Simulation summary

## Tl2Cu2ZrS4 [C2/m]
r2SCAN results
unit cell volume (Z = 2): 382.1 Å³

## cubic IrAl2 [Fm-3m, cubic]
SCAN results
unit cell volume (12 atoms): 196.8 Å³